DFT results

[r2SCAN meta-GGA] Sr₈AgZn₂ (space group No. 12): logarithmic derivative of the magnetic moment with respect to volume = 0.35, bulk modulus of elasticity = 16.8 GPa
[r²SCAN+rVV10] Chevrel-phase Mo₃Te₄(10-11)/hexagonal Zr(10-10): work of separation W_sep = 2.38 J m-2, minimum distance across the interface d_min = 2.75 Å, work function of the film minus that of the substrate = 1.23 eV
[r2SCAN meta-GGA] CrTi2Se4 (space group C2/m): logarithmic derivative of the magnetic moment with respect to volume = 0.28, bulk modulus of elasticity = 65.8 GPa
[r2SCAN meta-GGA] PuZnAsO (space group No. 166): shortest Pu–O bond length = 2.30 Å, shortest Zn–As bond length = 2.46 Å
[r2SCAN meta-GGA] Sc3ZrN4 (space group Cmmm): mean Sc Bader volume = 8.8 Å³, mean Zr Bader volume = 10.9 Å³, mean N Bader volume = 13.7 Å³
[r2SCAN meta-GGA] SrNbO3 (space group Cmcm): maximum ρλ over the transport axes = 237 ×10⁻¹⁶ Ω m²
[r2SCAN meta-GGA] (310) Zr₈C₂N₃ surface (space group No. 12), Zr-terminated, with a half layer of Zr and N beneath: work function Φ = 3.32 eV
[r2SCAN meta-GGA] NaCuZr₂F₁₁ (space group No. 2): cV(298 K) = 0.660 J/g·K